| crystal | space group | case | theory | remark | result |
|---|---|---|---|---|---|
| La2PtIn3 | P6_3/mmc | - | DFT-r2SCAN | - | absorption cross section per particle volume (C_abs/V) for a small sphere immersed in water, 400 to 700 nm 16 μm²/μm³; absorption cross section per particle volume (C_abs/V) for a small sphere immersed in water, 700 to 1350 nm 5.3 μm²/μm³ |
| Sc2OsAu | Fm-3m | - | r2SCAN, intrinsic part, bands filled at 300 K | - | SHC for spin along the spin-current direction (r2SCAN) 0 ħ/e S/cm; σSH (r2SCAN) -35 ħ/e S/cm |
| CoFeO(BO3) warwickite | Pnma | - | r2SCAN+U | - | K0 167 GPa |
| Mg5Pd2Pt | Pbam | - | DFT-r2SCAN | - | Pd 4d contribution to N(EF) in states per eV per Pd atom 0.11; Pt 5d contribution to N(EF) in states per eV per Pt atom 0.12 |
| Li4SrN2 | I4_1/amd | - | DFT-r2SCAN | - | E_above_hull 0.0 meV atom⁻¹; cohesion energy 3.06 eV/atom; mass density 2.46 g/cc |
| CoPt2 | Immm | spins 90° spiral | DFT-PBEsol | - | net magnetic moment μ 0.00 μ_B/atom |
| Zr2Rh | I4/mmm | - | DFT-r2SCAN | - | volume per atom 19.3 Å³ per atom |
| Zr2WIn | P4/mmm | - | DFT-PBEsol | - | single-crystal elastic constant C13 105.8 GPa; single-crystal elastic constant C33 146.7 GPa; single-crystal elastic constant C44 61.67 GPa; directionally averaged bare plasma frequency 4.042 eV; intraband plasma frequency ωp (E ∥ ab) 4.368 eV; ωp ∥ c 3.295 eV |
| Pt2In2O7 | Fd-3m | electron carriers | r2SCAN with spin–orbit coupling | - | thermopower S with 1e+18 carriers/cm³ at 300 K -556 μV/K; thermopower S with 1e+19 carriers/cm³ at 300 K -370 μV/K; thermopower S with 1e+20 carriers/cm³ at 300 K -245 μV/K; thermopower S with 1e+21 carriers/cm³ at 300 K -192 μV/K |
| Co7NiP4 | Pm | - | DFT-r2SCAN | - | B/G 2.22; longitudinal sound velocity 6.65 km/s; transverse wave speed cT 3.53 km/s; Debye velocity 3.94 km/s; Debye temp. 534 K; lower limit of lattice thermal conductivity 1.6 W/m·K |
| Sc4IrZnGa2 | R-3m | - | DFT-r2SCAN | metallic, and in good metals electrons carry most of the heat | B/G 1.99; longitudinal sound velocity 5.03 km/s; transverse wave speed cT 2.76 km/s; Debye velocity 3.07 km/s; Debye temp. 349 K; lower limit of lattice thermal conductivity 0.85 W/m·K |
| clinobarylite (BaBe2Si2O7) | - | La-on-Ba substitution | r2SCAN with HSE06 band edges | further charges may be stable | number of unpaired electrons per defect of charge +1 0.00; number of unpaired electrons per defect of charge 0 1 |
| RbTlPuF6 | P-31c | - | DFT-r2SCAN | - | volume per atom 20.8 Å³ per atom |
| In6WO12 | R-3 | - | DFT-r2SCAN | - | Fröhlich effective mass for holes 11 mₑ; electron Fröhlich mass 0.27 mₑ |
| Ba3Hf2Se7 | I4/mmm | - | DFT-HSE06 | - | calculated direct band gap 1.345 eV |
| fergusonite LuNbO4 | - | - | DFT-r2SCAN | - | 1D u_rms(Lu) at 298 K 0.065 Å; 1D u_rms(Nb) at 298 K 0.062 Å; 1D u_rms(O) at 298 K 0.081 Å |
| ScGa2N3 | Cmc21 | - | DFT-r2SCAN | - | mass density 5.11 g/cc; signed distance to the hull of all other phases (positive above) 135 meV atom⁻¹ |
| Sm2O2(CN2) | P-3m1 | N vacancy defect | r2SCAN with HSE06 band edges | further charges may be stable | number of unpaired electrons per defect of charge +1 0.00; number of unpaired electrons per defect of charge 0 1; number of unpaired electrons per defect of charge -2 1; number of unpaired electrons per defect of charge -3 0.00 |
| V3Sn | Cmcm | without spin polarization | DFT-r2SCAN | - | mass density 7.36 g/cc; cohesion energy 4.39 eV/atom; N(EF) 0.81 per eV per atom |
| NdOsSi3 | I4mm | - | DFT-r2SCAN | - | wavenumber shift per unit pressure of the highest-lying mode 3.8 cm-1/GPa; Grüneisen parameter γi of the highest-wavenumber mode 1.18; minimum mode Grüneisen parameter for frequencies at or above 50 cm-1 1.18; bulk modulus B 129 GPa |
| orthorhombic NiSi (001) contact on monoclinic HfO2 (10-1) | - | - | r2SCAN+rVV10 with HSE06 band edges | this method failed a lab check: a barrier's change between two metals on one substrate | n-type barrier height 1.81 eV; p-type barrier height 3.85 eV |
| Ba3Nb2MoO9 | P-3m1 | - | DFT-HSE06 | - | maximum absolute local magnetic moment on Mo (atomic-sphere integration) 1.49 μ_B; maximum absolute local magnetic moment on Nb (atomic-sphere integration) 0.14 μ_B |
| LiNbIrAl | P4_222 | - | SevenNet-0 (machine-learned potential) | - | formation energy per atom -0.36 eV/atom |
| Xe | P6_3/mmc | - | DFT (LDA) | - | polycrystalline shear modulus in the Voigt-Reuss-Hill approximation 3.44 GPa; Hill-averaged Young's modulus 8.83 GPa; structural energy difference ΔE relative to the fcc phase -0.04 meV atom⁻¹; Poisson's ratio (Voigt–Reuss–Hill average) 0.283 |